Simulation summary

We ran PBEsol+DMFT on Sn$_{3}$CoBa in I4mm, No. 107 and found that its Sommerfeld coefficient is 7.480 mJ/(mol K²).
When Ni$_{4}$VS$_{4}$ in I$\bar{4}$2m, No. 121 (same cell size and shape as HfNi$_{4}$S$_{4}$) is calculated with PBEsol+DMFT, the Sommerfeld coefficient is 74.781 mJ/(mol K²).
When LiCoBa$_{2}$N in P4/mmm, No. 123 (same cell size and shape as Ba$_{2}$CoAgN) is calculated with PBEsol+DMFT, the Sommerfeld coefficient is 11.620 mJ/(mol K²).
We ran PBEsol+DMFT on IrRuY in Imma, No. 74 (-3.6% isotropic strain within the (001) plane) and found that its Sommerfeld coefficient is 8.523 mJ/(mol K²).
We ran PBEsol+DMFT on BiCoS$_{2}$ in C2/m, No. 12 and found that its Sommerfeld coefficient is 1.904 mJ/(mol K²).
We ran PBEsol+DMFT on a thin film exposing the (100) face of AgTiZr (thickness: approx. 9 Å) and found that its Sommerfeld coefficient is 9.627 mJ/(mol K²).
We ran PBEsol+DMFT on the (11-20) surface of CrWCN in P3m1 (5.6 Å film) and found that its Sommerfeld coefficient is 8.216 mJ/(mol K²).
When Au$_{3}$Pd in P6$_{3}$/mmc, No. 194 is calculated with PBEsol+DMFT, the Sommerfeld coefficient is 2.628 mJ/(mol K²).